Formula	Space group	System	Theory	Result
InNb3(PO4)6	R3	-	r2SCAN	nearest-neighbour P–O distance 1.49 Å; nearest-neighbour Nb–O distance 1.94 Å; nearest-neighbour In–O distance 2.11 Å
V3S2	I4/mmm	on the lattice of Ta3S2	r²SCAN+rVV10	avg. NN distance r_NN 2.432 Å; average distance from the V site to its first coordination shell 2.655 Å
dimorphite (tetraarsenic trisulfide)	-	-	r²SCAN+rVV10	electron density-of-states effective mass 1.3 m0; N_c at 300 K 3.6e+19 per cm³; energy separation to the next conduction band 0.22 eV; hole mass 1.3 m0; hole DOS effective mass 2.1 m0; hole effective density of states (Nv) at 300 K 7.7e+19 per cm³
CrGeVO6	P42nm, #102	at T = 600 K	r²SCAN+U	κ_L along a in a single 100 nm grain 4.4 W/(m K); single-grain lattice thermal conductivity κ_l (b axis, 100 nm grain) 4.4 W/(m K); c-axis lattice thermal conductivity of a single 100 nm grain 4.5 W/(m K)
Mg3PdPt2	P4/mmm, #123	-	r2SCAN	unscreened Drude plasma energy 7.06 eV; lowest principal unscreened plasma frequency 6.54 eV; lowest plasmon energy 15.66 eV; plasmonic quality factor −ε_1/ε_2 at 633 nm 0.72; total solar absorptance of an opaque surface 30 %; daylight transmittance of a 10 nm film 31 %
C18H12O14Yb2	P-1, #2	-	r²SCAN+rVV10	calculated smallest direct gap 0.76 eV; calculated fundamental gap including spin–orbit effects 0.77 eV
CH2N4O	P41212, #92	-	r²SCAN+rVV10	m_h (∥ ab) 16 m0; hole effective mass along the c axis 10 m0
α-AuO2F6	-	-	B3LYP	net spin moment 0.1 μB per atom